r²SCAN+rVV10 run on CuInSe2(110)/Ge(110) junction (remark: this method missed its lab check) finished: CBO (CuInSe2 − Ge) = -0.79 eV [measured: the interface of Ge with CuInSe2: conduction band offset 0.25 eV (Ge's edge is the higher, amorphous Ge on fractured CuInSe2, staggered gaps, photoemission)]
r²SCAN+rVV10 with dielectric-dependent hybrid r²SCAN band edges run on CuGaS2(110)/CuAlS2(110) junction (remark: this method missed its lab check) finished: CBO (CuGaS2 − CuAlS2) = -0.73 eV
r²SCAN+rVV10 run on ZnSe(100)/AlAs(100) junction, fit 2 (remark: this method missed its lab check) finished: CBO (ZnSe − AlAs) = 0.08 eV
r²SCAN+rVV10 run on cubic CdSe(110)/ZnTe(110) junction (remark: this method missed its lab check) finished: CBO (CdSe − ZnTe) = -1.50 eV [measured: the interface of ZnTe with CdSe (zincblende): conduction band offset 1.22 eV (in size, film, type II alignment, x-ray photoelectron spectroscopy)]